YNb2Ni9 [R-3m]
functional: r2SCAN
atomic volume: 13 Å³/atom

Li2PdIn [F-43m]
functional: LDA
ΔHf: -0.5 eV per atom

PbTi3O7 [P2_1/m]
functional: r2SCAN
phonon-induced slope of Eg(T) at 300 K without thermal expansion: -0.44 meV/K
electron-phonon zero-point renormalization of the band gap (fixed lattice): -507 meV
fixed-lattice el-ph ΔEg(300 K) including ZPR: -575 meV

Sr2V0.733Ir0.267O4 [I4/mmm], configurationally random alloy
functional: r2SCAN+U
remark: One of its two starts of the spins gave no result, and may have been far lower, so its energies are only upper limits
alloy mixing energy E_mix: -13.3 meV atom⁻¹
regular solution parameter Ω: -0.476 eV per shared site
total spin moment per atom: 0.07 μB/atom
density: 5.84 g/cm³
deviation from Vegard's law, (V − V_Vegard)/V_Vegard: -1.1 %

Mg2Cd2S3Se [R3m]
functional: HSE06
theoretical largest spacing between adjacent energy levels near the Fermi level: 2.260 eV
theoretical highest occupied to lowest unoccupied eigenvalue gap: 2.260 eV

LaAg2Al4Si [P4/nmm]
functional: r2SCAN
Al quadrupolar coupling magnitude: 4.61 MHz
highest nuclear quadrupole resonance frequency of aluminum: 1.25 MHz
electric field gradient (EFG) Vzz at silicon nuclei: -1.34 ×10²¹ V/m²
EFG asymmetry parameter η at the Si site: 0.00

BaMg2OsH8 [P4_2/mmc]
functional: r2SCAN
density: 4.79 g/cm³

C2H8AgN2O4Re [P-1]
functional: r2SCAN+rVV10
convex hull distance ΔE_hull: 121 meV atom⁻¹
crystal binding energy relative to isolated atoms: 4.33 eV per atom
density: 3.84 g/cm³
spin-orbit-corrected formation energy per atom: -0.647 eV per atom

CdSnSiO5 [C2/c]
functional: HSE06+BSE
n at 589 nm including e–h interaction: 1.882

ZnGa4As4S [R3m]
functional: r2SCAN
occupied As 4s band center relative to the valence band maximum: -11.04 eV
As 4p electron count per atom (filled states): 3.7
occupied As 4p band center relative to the valence band maximum: -3.05 eV
S 3p electron count per atom (filled states): 5.0
occupied S 3p band center relative to the valence band maximum: -3.96 eV

Cs2NaLaCl6 [C2/m]
functional: r2SCAN + SOC
VB spin splitting: 0.00 meV
valence-band spin-splitting coefficient α: 0.00 eV Å
CB spin splitting: 0.00 meV
linear spin-splitting coefficient of the conduction band: 0.00 eV Å

Pd (001)/Sc2Si2O7 (110) (thortveitite type) stack
functional: r2SCAN+rVV10 with HSE06 band edges
barrier height ΦBn: 2.50 eV